DFT results

Formula	Space group	observed	Method	Remark	Result
Cd<sub>4</sub>OS<sub>3</sub>	Pmn2<sub>1</sub>, #31	-	DFT (r2SCAN)	-	high-frequency dielectric constant 5.58; ε<sub>0</sub> − ε<sub>∞</sub> 4.19; refractive index 2.36; optical anisotropy Δn 0.033; normal-incidence reflectance below the band gap 0.164; optical polarizability 26.2 Å³ per formula unit
wollastonite-type CaGeO<sub>3</sub>	-	-	hybrid DFT (HSE06)	-	high-frequency dielectric constant 2.83; refractive index 1.68; optical anisotropy Δn 0.026; normal-incidence reflectance below the band gap 0.065; optical polarizability 6.54 Å³ per formula unit
Mg4(CN2)N2	Pnma	-	DFT (r2SCAN)	has imaginary modes	high-frequency dielectric constant 4.31; refractive index 2.08; optical anisotropy Δn 0.163; normal-incidence reflectance below the band gap 0.122; optical polarizability 12.5 Å³ per formula unit; highest LO frequency of the IR-active modes 2159 cm-1
BeTe<sub>2</sub>Zn	I-42d, #122	-	r2SCANh	-	high-frequency dielectric constant 7.08; frequency of the lowest Γ-point optical mode 72 cm-1; highest optical phonon frequency for q → 0 including the nonanalytic term 468 cm-1
GeMgN<sub>4</sub>Sr<sub>3</sub>	Pnna, #52	-	hybrid DFT (HSE06)	-	high-frequency dielectric constant 5.00; refractive index 2.24; optical anisotropy Δn 0.039; normal-incidence reflectance below the band gap 0.146; optical polarizability 20.1 Å³ per formula unit
MgNd<sub>2</sub>O<sub>6</sub>Ti	P2<sub>1</sub>/c, #14	-	DFT (r2SCAN)	-	high-frequency dielectric constant 4.67; ε<sub>0</sub> − ε<sub>∞</sub> 19.3; refractive index 2.16; optical anisotropy Δn 0.046; normal-incidence reflectance below the band gap 0.135; optical polarizability 15.7 Å³ per formula unit
CaGa<sub>2</sub>S<sub>4</sub>	Cccm, #66	-	hybrid DFT (HSE06)	-	high-frequency dielectric constant 5.00; refractive index 2.24; optical anisotropy Δn 0.238; normal-incidence reflectance below the band gap 0.146; optical polarizability 21.2 Å³ per formula unit
Cl<sub>4</sub>MnNa<sub>2</sub>	Pbam, #55	-	r2SCAN+U and HSE06	-	high-frequency dielectric constant 2.72; ε<sub>0</sub> − ε<sub>∞</sub> 4.83; refractive index 1.65; optical anisotropy Δn 0.041; normal-incidence reflectance below the band gap 0.060; optical polarizability 13.8 Å³ per formula unit
P	Pm	P (black phosphorus, Cmce): size of the birefringence = 0.245 (at 520 nm); P (white, I-43m): refractive index = 2.093 (at 657 nm)	hybrid DFT (HSE06)	-	high-frequency dielectric constant 7.18; refractive index 2.68; optical anisotropy Δn 1.131; normal-incidence reflectance below the band gap 0.208; optical polarizability 3.97 Å³ per formula unit
Rb2(N3)I	P4/mbm	-	r2SCAN and r2SCAN+rVV10	-	high-frequency dielectric constant 2.80; ε<sub>0</sub> − ε<sub>∞</sub> 2.68; refractive index 1.67; optical anisotropy Δn 0.122; normal-incidence reflectance below the band gap 0.063; optical polarizability 13.7 Å³ per formula unit
RbVF<sub>4</sub>·2H<sub>2</sub>O	C2/c, #15	-	hybrid DFT (HSE06)	-	high-frequency dielectric constant 2.11; refractive index 1.45; optical anisotropy Δn 0.033; normal-incidence reflectance below the band gap 0.034; optical polarizability 9.09 Å³ per formula unit
As<sub>3</sub>Ga<sub>4</sub>P	P-43m, #215	GaAs0.75P0.25 (alloy, F-43m): refractive index = 3.52 (polycrystal, at 780 nm, 300 K, Se- or Te-doped, n~1e18 cm-3); GaP0.25As0.75 (alloy, F-43m): electronic permittivity = 10.291 (single crystal, 300 K, infrared optical measurement)	DFT (r2SCAN)	-	high-frequency dielectric constant 10.9; ε<sub>0</sub> − ε<sub>∞</sub> 1.99; refractive index 3.30; optical anisotropy Δn 0.000; normal-incidence reflectance below the band gap 0.287; optical polarizability 32.4 Å³ per formula unit